Computed values

1. tetragonal Al2Ga2Nd [I4/mmm, No. 139]: DFT (r2SCAN) Nd 5d PDOS at EF (states/eV/Nd atom) 0.69, Ga 4s PDOS at EF (states/eV/Ga atom) 0.097, Ga 4p PDOS at EF (states/eV/Ga atom) 0.32, Al 3p PDOS at EF (states/eV/Al atom) 0.14